Calculated properties

| formula | space group | case | theory | remark | result |
|---|---|---|---|---|---|
| ordered Mg0.25Zn0.75F2 | Cm | positive charge carriers (holes) | HSE06 + spin-orbit coupling | - | Seebeck coefficient α for a doping density of 1e+18/cm³ at 600 K 759 μV K⁻¹; Seebeck coefficient α for a doping density of 1e+19/cm³ at 600 K 560 μV K⁻¹; Seebeck coefficient α for a doping density of 1e+20/cm³ at 600 K 362 μV K⁻¹; Seebeck coefficient α for a doping density of 1e+21/cm³ at 600 K 166 μV K⁻¹ |
| La2N2Se | C2/c | electrons as charge carriers | r²SCAN + spin-orbit coupling | The undoped crystal's own electrons and holes change the coefficient by 10 μV/K or more up to 10¹⁹ per cm³ at 900 K, and the second set's often at heavier doping and lower temperature too. Those values hang on the gap, and on giving electrons and holes the same relaxation time. r2SCAN usually makes a gap too narrow. HSE06 gives these bands a gap of 1.28 eV | Seebeck coefficient α for a doping density of 1e+18/cm³ at 600 K -634 μV K⁻¹; Seebeck coefficient α for a doping density of 1e+19/cm³ at 600 K -442 μV K⁻¹; Seebeck coefficient α for a doping density of 1e+20/cm³ at 600 K -272 μV K⁻¹; Seebeck coefficient α for a doping density of 1e+21/cm³ at 600 K -137 μV K⁻¹ |
| Sn2Cd2SbP3 | C2 | electrons as charge carriers | r²SCAN + spin-orbit coupling | The undoped crystal's own electrons and holes change the coefficient by 10 μV/K or more up to 10¹⁸ per cm³ at 900 K, and the second set's often at heavier doping and lower temperature too. Those values hang on the gap, and on giving electrons and holes the same relaxation time. r2SCAN usually makes a gap too narrow. HSE06 gives these bands a gap of 0.79 eV | Seebeck coefficient α for a doping density of 1e+18/cm³ at 600 K -233 μV K⁻¹; Seebeck coefficient α for a doping density of 1e+19/cm³ at 600 K -97 μV K⁻¹ |
| NdNbO4 | C2/c | holes | r²SCAN + spin-orbit coupling | - | Seebeck coefficient α for a doping density of 1e+18/cm³ at 600 K 762 μV K⁻¹; Seebeck coefficient α for a doping density of 1e+19/cm³ at 600 K 564 μV K⁻¹; Seebeck coefficient α for a doping density of 1e+20/cm³ at 600 K 368 μV K⁻¹; Seebeck coefficient α for a doping density of 1e+21/cm³ at 600 K 183 μV K⁻¹ |
| In2Te5(I) | Cc | positive charge carriers (holes) | HSE06 + spin-orbit coupling | - | Seebeck coefficient α for a doping density of 1e+18/cm³ at 600 K 640 μV K⁻¹; Seebeck coefficient α for a doping density of 1e+19/cm³ at 600 K 442 μV K⁻¹; Seebeck coefficient α for a doping density of 1e+20/cm³ at 600 K 249 μV K⁻¹; Seebeck coefficient α for a doping density of 1e+21/cm³ at 600 K 81 μV K⁻¹ |
| AlCaLiN2 | P21/c | positive charge carriers (holes) | HSE06 + spin-orbit coupling | - | Seebeck coefficient α for a doping density of 1e+18/cm³ at 600 K 760 μV K⁻¹; Seebeck coefficient α for a doping density of 1e+19/cm³ at 600 K 562 μV K⁻¹; Seebeck coefficient α for a doping density of 1e+20/cm³ at 600 K 366 μV K⁻¹; Seebeck coefficient α for a doping density of 1e+21/cm³ at 600 K 183 μV K⁻¹ |
| RbAsF6 | R-3 | electrons as charge carriers | r²SCAN + spin-orbit coupling | - | Seebeck coefficient α for a doping density of 1e+18/cm³ at 600 K -568 μV K⁻¹; Seebeck coefficient α for a doping density of 1e+19/cm³ at 600 K -371 μV K⁻¹; Seebeck coefficient α for a doping density of 1e+20/cm³ at 600 K -184 μV K⁻¹; Seebeck coefficient α for a doping density of 1e+21/cm³ at 600 K -54 μV K⁻¹ |
| SnGaSbO6 | P-31c | positive charge carriers (holes) | r²SCAN + spin-orbit coupling | The holes are so heavy that they may hop rather than move in bands, which the calculation assumes | Seebeck coefficient α for a doping density of 1e+18/cm³ at 600 K 924 μV K⁻¹; Seebeck coefficient α for a doping density of 1e+19/cm³ at 600 K 725 μV K⁻¹; Seebeck coefficient α for a doping density of 1e+20/cm³ at 600 K 527 μV K⁻¹; Seebeck coefficient α for a doping density of 1e+21/cm³ at 600 K 328 μV K⁻¹ |
| ZnAu2F8 | P21/c | electrons | HSE06 + spin-orbit coupling | - | Seebeck coefficient α for a doping density of 1e+18/cm³ at 600 K -736 μV K⁻¹; Seebeck coefficient α for a doping density of 1e+19/cm³ at 600 K -538 μV K⁻¹; Seebeck coefficient α for a doping density of 1e+20/cm³ at 600 K -341 μV K⁻¹; Seebeck coefficient α for a doping density of 1e+21/cm³ at 600 K -150 μV K⁻¹ |
| In2Ba2O5 | P4/mmm | positive charge carriers (holes) | r²SCAN + spin-orbit coupling | The undoped crystal's own electrons and holes change the coefficient by 10 μV/K or more up to 10¹⁸ per cm³ at 600 K and up to 10¹⁹ at 900 K, and the second set's often at heavier doping and lower temperature too. Those values, of which some even have their sign reversed, hang on the gap, and on giving electrons and holes the same relaxation time. r2SCAN usually makes a gap too narrow. HSE06 gives these bands a gap of 1.45 eV | Seebeck coefficient α for a doping density of 1e+18/cm³ at 600 K 664 μV K⁻¹; Seebeck coefficient α for a doping density of 1e+19/cm³ at 600 K 478 μV K⁻¹; Seebeck coefficient α for a doping density of 1e+20/cm³ at 600 K 284 μV K⁻¹; Seebeck coefficient α for a doping density of 1e+21/cm³ at 600 K 122 μV K⁻¹ |
| SnP2S6 | R3 | electrons | r²SCAN + spin-orbit coupling | - | Seebeck coefficient α for a doping density of 1e+18/cm³ at 600 K -619 μV K⁻¹; Seebeck coefficient α for a doping density of 1e+19/cm³ at 600 K -424 μV K⁻¹; Seebeck coefficient α for a doping density of 1e+20/cm³ at 600 K -253 μV K⁻¹; Seebeck coefficient α for a doping density of 1e+21/cm³ at 600 K -114 μV K⁻¹ |
| NbGaSr2O6 | I4/m | electrons as charge carriers | HSE06 + spin-orbit coupling | - | Seebeck coefficient α for a doping density of 1e+18/cm³ at 600 K -785 μV K⁻¹; Seebeck coefficient α for a doping density of 1e+19/cm³ at 600 K -586 μV K⁻¹; Seebeck coefficient α for a doping density of 1e+20/cm³ at 600 K -390 μV K⁻¹; Seebeck coefficient α for a doping density of 1e+21/cm³ at 600 K -203 μV K⁻¹ |
| AlMoB MAB phase | - | electrons as charge carriers | HSE06 + spin-orbit coupling | - | Seebeck coefficient α for a doping density of 1e+18/cm³ at 600 K -18 μV K⁻¹; Seebeck coefficient α for a doping density of 1e+19/cm³ at 600 K -18 μV K⁻¹; Seebeck coefficient α for a doping density of 1e+20/cm³ at 600 K -17 μV K⁻¹; Seebeck coefficient α for a doping density of 1e+21/cm³ at 600 K -13 μV K⁻¹ |
| Mg(H2PO4)2·4H2O | P-1 | electrons as charge carriers | HSE06 + spin-orbit coupling | - | Seebeck coefficient α for a doping density of 1e+18/cm³ at 600 K -495 μV K⁻¹; Seebeck coefficient α for a doping density of 1e+19/cm³ at 600 K -299 μV K⁻¹; Seebeck coefficient α for a doping density of 1e+20/cm³ at 600 K -124 μV K⁻¹ |
| PbBa | Cmcm | positive charge carriers (holes) | HSE06 + spin-orbit coupling | - | Seebeck coefficient α for a doping density of 1e+18/cm³ at 600 K -12 μV K⁻¹; Seebeck coefficient α for a doping density of 1e+19/cm³ at 600 K -12 μV K⁻¹; Seebeck coefficient α for a doping density of 1e+20/cm³ at 600 K -11 μV K⁻¹; Seebeck coefficient α for a doping density of 1e+21/cm³ at 600 K -1 μV K⁻¹ |
| α-SrSiO3 | C2/c | positive charge carriers (holes) | r²SCAN + spin-orbit coupling | The holes are so heavy that they may hop rather than move in bands, which the calculation assumes | Seebeck coefficient α for a doping density of 1e+18/cm³ at 600 K 811 μV K⁻¹; Seebeck coefficient α for a doping density of 1e+19/cm³ at 600 K 613 μV K⁻¹; Seebeck coefficient α for a doping density of 1e+20/cm³ at 600 K 415 μV K⁻¹; Seebeck coefficient α for a doping density of 1e+21/cm³ at 600 K 216 μV K⁻¹ |
| HgCu2GeTe2S2 | Fmm2 | electrons as charge carriers | r²SCAN + spin-orbit coupling | The undoped crystal's own electrons and holes change the coefficient by 10 μV/K or more up to 10¹⁹ per cm³ at 300 K, up to 10¹⁹ at 600 K and up to 10²⁰ at 900 K, and the second set's often at heavier doping and lower temperature too. Those values hang on the overlap, and on giving electrons and holes the same relaxation time. r2SCAN can close a real gap. HSE06 gives these bands a gap of 0.40 eV | Seebeck coefficient α for a doping density of 1e+18/cm³ at 600 K -23 μV K⁻¹; Seebeck coefficient α for a doping density of 1e+19/cm³ at 600 K -37 μV K⁻¹; Seebeck coefficient α for a doping density of 1e+20/cm³ at 600 K -80 μV K⁻¹ |
| orthorhombic perovskite InBiO3 | Pna21 | electrons as charge carriers | r²SCAN + spin-orbit coupling | - | Seebeck coefficient α for a doping density of 1e+18/cm³ at 600 K -747 μV K⁻¹; Seebeck coefficient α for a doping density of 1e+19/cm³ at 600 K -548 μV K⁻¹; Seebeck coefficient α for a doping density of 1e+20/cm³ at 600 K -351 μV K⁻¹; Seebeck coefficient α for a doping density of 1e+21/cm³ at 600 K -160 μV K⁻¹ |
| YNH15B3 | Cmc21 | electrons as charge carriers | r²SCAN + spin-orbit coupling | - | Seebeck coefficient α for a doping density of 1e+18/cm³ at 600 K -638 μV K⁻¹; Seebeck coefficient α for a doping density of 1e+19/cm³ at 600 K -440 μV K⁻¹; Seebeck coefficient α for a doping density of 1e+20/cm³ at 600 K -244 μV K⁻¹; Seebeck coefficient α for a doping density of 1e+21/cm³ at 600 K -65 μV K⁻¹ |
| TiIn2O5 | Pnma | positive charge carriers (holes) | HSE06 + spin-orbit coupling | - | Seebeck coefficient α for a doping density of 1e+18/cm³ at 600 K 854 μV K⁻¹; Seebeck coefficient α for a doping density of 1e+19/cm³ at 600 K 655 μV K⁻¹; Seebeck coefficient α for a doping density of 1e+20/cm³ at 600 K 457 μV K⁻¹; Seebeck coefficient α for a doping density of 1e+21/cm³ at 600 K 260 μV K⁻¹ |
| Sr5Ge3 | I4/mcm | electrons | r²SCAN + spin-orbit coupling | The undoped crystal's own electrons and holes change the coefficient by 10 μV/K or more up to 10²⁰ per cm³ at 300 K, up to 10²¹ at 600 K and up to 10²¹ at 900 K, and the second set's often at heavier doping and lower temperature too. Those values, of which some even have their sign reversed, hang on the overlap, and on giving electrons and holes the same relaxation time. r2SCAN can close a real gap. HSE06 gives these bands no gap | Seebeck coefficient α for a doping density of 1e+18/cm³ at 600 K 7 μV K⁻¹; Seebeck coefficient α for a doping density of 1e+19/cm³ at 600 K 7 μV K⁻¹; Seebeck coefficient α for a doping density of 1e+20/cm³ at 600 K 3 μV K⁻¹; Seebeck coefficient α for a doping density of 1e+21/cm³ at 600 K -40 μV K⁻¹ |
| elpasolite YLiCs2Cl6 | Fm-3m | positive charge carriers (holes) | HSE06 + spin-orbit coupling | - | Seebeck coefficient α for a doping density of 1e+18/cm³ at 600 K 789 μV K⁻¹; Seebeck coefficient α for a doping density of 1e+19/cm³ at 600 K 591 μV K⁻¹; Seebeck coefficient α for a doping density of 1e+20/cm³ at 600 K 393 μV K⁻¹; Seebeck coefficient α for a doping density of 1e+21/cm³ at 600 K 196 μV K⁻¹ |
| SnNaP | P63mc | electrons as charge carriers | HSE06 + spin-orbit coupling | - | Seebeck coefficient α for a doping density of 1e+18/cm³ at 600 K -582 μV K⁻¹; Seebeck coefficient α for a doping density of 1e+19/cm³ at 600 K -385 μV K⁻¹; Seebeck coefficient α for a doping density of 1e+20/cm³ at 600 K -200 μV K⁻¹; Seebeck coefficient α for a doping density of 1e+21/cm³ at 600 K -62 μV K⁻¹ |
| Ga2Se5 | C2/m | electrons as charge carriers | HSE06 + spin-orbit coupling | - | Seebeck coefficient α for a doping density of 1e+18/cm³ at 600 K -504 μV K⁻¹; Seebeck coefficient α for a doping density of 1e+19/cm³ at 600 K -310 μV K⁻¹; Seebeck coefficient α for a doping density of 1e+20/cm³ at 600 K -147 μV K⁻¹; Seebeck coefficient α for a doping density of 1e+21/cm³ at 600 K -45 μV K⁻¹ |
| Ga2Ca | P63/mmc | positive charge carriers (holes) | r²SCAN + spin-orbit coupling | The undoped crystal's own electrons and holes change the coefficient by 10 μV/K or more up to 10²⁰ per cm³ at 300 K, up to 10²⁰ at 600 K and up to 10²¹ at 900 K, and the second set's often at heavier doping and lower temperature too. Those values, of which some even have their sign reversed, hang on the overlap, and on giving electrons and holes the same relaxation time. r2SCAN can close a real gap. HSE06 gives these bands no gap | Seebeck coefficient α for a doping density of 1e+18/cm³ at 600 K -26 μV K⁻¹; Seebeck coefficient α for a doping density of 1e+19/cm³ at 600 K -26 μV K⁻¹; Seebeck coefficient α for a doping density of 1e+20/cm³ at 600 K -22 μV K⁻¹; Seebeck coefficient α for a doping density of 1e+21/cm³ at 600 K 23 μV K⁻¹ |
| NbLi3O4 | P2/c | electrons as charge carriers | r²SCAN + spin-orbit coupling | - | Seebeck coefficient α for a doping density of 1e+18/cm³ at 600 K -752 μV K⁻¹; Seebeck coefficient α for a doping density of 1e+19/cm³ at 600 K -554 μV K⁻¹; Seebeck coefficient α for a doping density of 1e+20/cm³ at 600 K -359 μV K⁻¹; Seebeck coefficient α for a doping density of 1e+21/cm³ at 600 K -180 μV K⁻¹ |
| AlScCO | P63mc | positive charge carriers (holes) | r²SCAN + spin-orbit coupling | - | Seebeck coefficient α for a doping density of 1e+18/cm³ at 600 K 669 μV K⁻¹; Seebeck coefficient α for a doping density of 1e+19/cm³ at 600 K 471 μV K⁻¹; Seebeck coefficient α for a doping density of 1e+20/cm³ at 600 K 277 μV K⁻¹; Seebeck coefficient α for a doping density of 1e+21/cm³ at 600 K 110 μV K⁻¹ |
| Ta2CaO6 | C2/m | electrons as charge carriers | HSE06 + spin-orbit coupling | - | Seebeck coefficient α for a doping density of 1e+18/cm³ at 600 K -692 μV K⁻¹; Seebeck coefficient α for a doping density of 1e+19/cm³ at 600 K -494 μV K⁻¹; Seebeck coefficient α for a doping density of 1e+20/cm³ at 600 K -302 μV K⁻¹; Seebeck coefficient α for a doping density of 1e+21/cm³ at 600 K -150 μV K⁻¹ |
| α-AlF3 | R-3c | electrons as charge carriers | r²SCAN + spin-orbit coupling | - | Seebeck coefficient α for a doping density of 1e+18/cm³ at 600 K -506 μV K⁻¹; Seebeck coefficient α for a doping density of 1e+19/cm³ at 600 K -310 μV K⁻¹; Seebeck coefficient α for a doping density of 1e+20/cm³ at 600 K -133 μV K⁻¹ |
| ordered MoSe1.5S0.5 | P-6m2 | positive charge carriers (holes) | r²SCAN + spin-orbit coupling | The undoped crystal's own electrons and holes change the coefficient by 10 μV/K or more up to 10¹⁹ per cm³ at 600 K and up to 10¹⁹ at 900 K, and the second set's often at heavier doping and lower temperature too. Those values, of which some even have their sign reversed, hang on the gap, and on giving electrons and holes the same relaxation time. r2SCAN usually makes a gap too narrow | Seebeck coefficient α for a doping density of 1e+18/cm³ at 600 K 100 μV K⁻¹; Seebeck coefficient α for a doping density of 1e+19/cm³ at 600 K 373 μV K⁻¹; Seebeck coefficient α for a doping density of 1e+20/cm³ at 600 K 214 μV K⁻¹; Seebeck coefficient α for a doping density of 1e+21/cm³ at 600 K 91 μV K⁻¹ |
| SrGe2O5 | P-1 | holes | HSE06 + spin-orbit coupling | - | Seebeck coefficient α for a doping density of 1e+18/cm³ at 600 K 777 μV K⁻¹; Seebeck coefficient α for a doping density of 1e+19/cm³ at 600 K 579 μV K⁻¹; Seebeck coefficient α for a doping density of 1e+20/cm³ at 600 K 380 μV K⁻¹; Seebeck coefficient α for a doping density of 1e+21/cm³ at 600 K 182 μV K⁻¹ |
| C8H10K4O13 | C2 | electrons | HSE06 + spin-orbit coupling | The electrons are so heavy that they may hop rather than move in bands, which the calculation assumes | Seebeck coefficient α for a doping density of 1e+18/cm³ at 600 K -754 μV K⁻¹; Seebeck coefficient α for a doping density of 1e+19/cm³ at 600 K -556 μV K⁻¹; Seebeck coefficient α for a doping density of 1e+20/cm³ at 600 K -357 μV K⁻¹; Seebeck coefficient α for a doping density of 1e+21/cm³ at 600 K -158 μV K⁻¹ |